First-principles data

MACE-MPA-0 (machine-learned potential) run on InGa3BAs5 (R3m) finished: lowest zone-center optical phonon frequency (negative if imaginary) = 35.91 cm-1
DFT (PBEsol) run on MoCo5 (Cmmm) finished: lowest zone-center optical phonon frequency (negative if imaginary) = 172.6 cm-1
PET-OMat-S (machine-learned potential) run on HfNbAsP (P6_3mc) finished: lowest zone-center optical phonon frequency (negative if imaginary) = 82.76 cm-1
MACE-MPA-0 (machine-learned potential) run on W3NbSi2C6 (P3m1) finished: lowest zone-center optical phonon frequency (negative if imaginary) = -37.32 cm-1